* VPd3 in P63/mmc, In substituting for Pd, 1 in 18: PBEsol+DMFT long-time d-shell moment in the paramagnet (maximum over sites) 1.878 μB, largest instantaneous d-electron local moment 2.550 μB
* cubic In20 O32 Sn1 Zn3 in P-43m, #215: r2SCAN+rVV10 lowest plasma energy E_p over electric-field directions 1.90 eV, ratio of the two largest principal plasma energies (smaller/larger) 1, planar-surface α_s 76 %, luminous transmittance in daylight (200 nm film) 20 %, negative of the ratio of the real to the imaginary part of the permittivity at 555 nm 0.00, R(555 nm) 6 %
* baddeleyite-type hafnium oxide, interstitial F atom complexed with Mg on the Hf site: PBE0 (remark: Mg_Hf–F_i(-1) can rearrange into a lower defect; Mg_Hf–F_i can rearrange into a lower defect) ε(-/3-) − E_v 2.54 eV
* orthorhombic Ru4 Sc1 Zr3 in Pmmm, #47: r²SCAN Sc-3d N(E_F) per eV per Sc atom 0.15, Zr-4d N(E_F) per eV per Zr atom 0.19, Ru-4d N(E_F) per eV per Ru atom 0.17
* trigonal Se6 Ta1 V2 Zr1 in P-3c1, #165: r2SCAN+rVV10 (remark: the magnetic order is undecided) max. atomic moment 2.14 μB, saturation magnetization 0.03 T, magnitude of the spin polarisation P at the Fermi energy 61 %, energy change from FM to the most stable non-FM ordering -49 meV per magnetic atom
* monoclinic B4 Ni5 Pd3 in Cm, #8: BEEF-vdW ΔE_f -0.13 eV atom⁻¹
* hexagonal Au1 Ga1 O2 in P63/mmc, #194, absolute temperature 300 K: r²SCAN intragranular κ_lat along the a axis (grain size 100 nm) 14 W/m·K, κ_L along b in a single 100 nm grain 14 W/m·K, single-grain lattice thermal conductivity κ_l (c axis, 100 nm grain) 12 W/m·K
* orthorhombic BiTaO4 (bismuth tantalate) in Pnc2, #30: r²SCAN O 2p orbital occupancy per atom 4.9, oxygen 2p band centre (filled states only, valence band top at zero) -2.70 eV
* hexagonal Ag1 Au3 Pd3 (10-10) surface in P63/m, #176, 12.9 Å thick layer: PET-OMat-S (machine-learned potential) surface energy σ 1.10 J/m²
* tetragonal Fe1 Lu1 N1 O1 in P4/mmm, #123: r²SCAN a-axis length 3.310 Å, unit-cell edge length c 4.315 Å, mass density 9.164 g/cc, mean distance to the closest neighbouring atom 2.158 Å
* Li2Cd(CO3)2 in R-3: r2SCAN+rVV10 principal component of the electric field gradient at the lithium site 0.10 ×10²¹ V/m², Li-site field-gradient asymmetry parameter 0.00, Li NQCC (absolute value) 0.097 MHz, frequency of the uppermost Li NQR line 0.048 MHz, principal component of the electric field gradient at the cadmium site -4.77 ×10²¹ V/m², Cd-site field-gradient asymmetry parameter 0.00
* monoclinic Al2 Cl8 Eu1 in P2/c, #13: r2SCAN+rVV10 bulk modulus B_0 16 GPa